First-principles data

At the PBEsol level, monoclinic KHS (P21/m, no. 11) shows a volume of the unit cell of 132.3 Å³ and a number of atoms in the cell of 6. At the PET-OMat-S (machine-learned potential) level, tetragonal Cr2Mn3Al (P4/mmm, no. 123) shows a volume of the unit cell of 68.75 Å³ and a number of atoms in the cell of 6. According to r²SCAN, cubic MgPt2Sn3 (Pn-3m, no. 224) has a volume of the unit cell of 257.3 Å³ and a number of formula units Z of 2. At the HSE06 level, tetragonal MgTl2CdF6 (P4/mmm, no. 123) shows a volume of the unit cell (10 atoms) of 158.5 Å³. At the r²SCAN+D4 level, δ-NaAsSe2 shows a volume of the unit cell (64 atoms) of 1670 Å³. At the PBE level, hexagonal ZrCo3B2 (P6/mmm, no. 191) shows a volume of the unit cell (6 atoms) of 62.22 Å³. According to r²SCAN+SOC, cubic TaMo3 (Fm-3m, no. 225) has a volume of the unit cell (Z = 4) of 257.9 Å³ and a volume per atom of 16.12 Å³. According to r²SCAN, tetragonal Sr2Pt3ZnSn4 (P-4m2, no. 115) has a volume of the unit cell of 232.7 Å³, a number of formula units Z of 1 and a volume per atom of 23.27 Å³. According to r²SCAN+U, cubic AgMnF3 (Pm-3m, no. 221) has a volume of the unit cell of 70.10 Å³ and a number of atoms in the cell of 5. According to r²SCAN+U, orthorhombic Mn2V3O8 (Pca21, no. 29) has a volume of the unit cell (52 atoms) of 576.7 Å³. At the r²SCAN level, tetragonal Li4BaCu2 (P4/mmm, no. 123) shows a volume of the unit cell of 148.3 Å³ and a number of formula units Z of 1. At the PBEsol level, hexagonal CdAl2C (P63/mmc, no. 194) shows a volume of the unit cell (8 atoms) of 114.3 Å³ and a volume per atom of 14.28 Å³. At the r²SCAN level, cubic W3Mo5 (Im-3m, no. 229) shows a volume of the unit cell of 251.8 Å³ and a number of atoms in the cell of 16. At the SevenNet-l3i5 (machine-learned potential) level, MgPb3S2Se2 (R-3m) shows a volume of the unit cell (hexagonal axes, 24 atoms) of 626.8 Å³. At the PET-OMat-S (machine-learned potential) level, orthorhombic CrVO4 shows a volume of the unit cell of 294.1 Å³ and a number of atoms in the cell of 24. According to r²SCAN, tetragonal MgCuSi2As4 (I-4, no. 82) has a volume of the unit cell (16 atoms) of 350.2 Å³. According to LDA, tetragonal SnTiSe4 (P-42c, no. 112) has a volume of the unit cell of 318.7 Å³ and a number of formula units Z of 2. According to r²SCAN+rVV10, monoclinic RaSn2Se5 (P21/c, no. 14) has a volume of the unit cell of 964.2 Å³ and a number of formula units Z of 4. At the SOGGA level, orthorhombic Ta3Nb3Pt2 (Pmm2, no. 25) shows a volume of the unit cell of 134.2 Å³ and a number of atoms in the cell of 8. According to r²SCAN+rVV10, monoclinic InSn3Sb (P21/m, no. 11) has a volume of the unit cell (Z = 2) of 279.8 Å³. According to HSE12, trigonal IrPt6Ag3 (P3m1, no. 156) has a volume of the unit cell (Z = 1) of 155.5 Å³. According to LDA, tetragonal NbGe2 (I4/mmm, no. 139) has a volume of the unit cell of 93.60 Å³, a number of formula units Z of 2 and a volume per atom of 15.60 Å³. At the r²SCAN+rVV10 level, monoclinic Y5SiTe5 (C2/m, no. 12) shows a volume of the unit cell of 673.2 Å³ and a number of atoms in the cell of 22. According to r²SCAN, tetragonal ZnGa3 (P4/mmm, no. 123) has a volume of the unit cell of 67.48 Å³ and a number of atoms in the cell of 4. According to r²SCAN, Mg3SnZn3O7 (R3m) has a volume of the unit cell (hexagonal axes) of 527.0 Å³ and a number of atoms in the cell of 42. According to r²SCAN+rVV10, hexagonal Sc10Ga3Sb3 (P-62m, no. 189) has a volume of the unit cell (16 atoms) of 346.9 Å³. According to BEEF-vdW, terbium iron garnet (Tb3Fe5O12) has a volume of the unit cell (Z = 8) of 1962 Å³. According to r²SCAN, tetragonal RbLiMgS2 (I-4m2, no. 119) has a volume of the unit cell of 232.6 Å³ and a number of atoms in the cell of 10. According to r²SCAN+D4, tetragonal Cs5AuO2Se (P4/mmm, no. 123) has a volume of the unit cell (Z = 1) of 334.2 Å³. At the PBE level, perovskite CaMnO3 (Pnma, no. 62) (remark: not the ground state) shows a volume of the unit cell of 212.2 Å³, a number of formula units Z of 4 and a volume per atom of 10.61 Å³. At the rVV10 level, rhombohedral NbTe2 (R3m, no. 160) shows a volume of the unit cell (hexagonal axes, 9 atoms) of 252.8 Å³. According to PBE+U, rhombohedral Eu2ZnB6O12 (R-3, no. 148) has a volume of the unit cell (hexagonal axes) of 706.2 Å³, a number of atoms in the cell of 63 and a volume per atom of 11.21 Å³.